First-principles data

With HSE06+D3, we obtain for ScTaS4 (P2/m) (+2.4% biaxial strain in the (100) plane) a calculated band gap of 0.95 eV.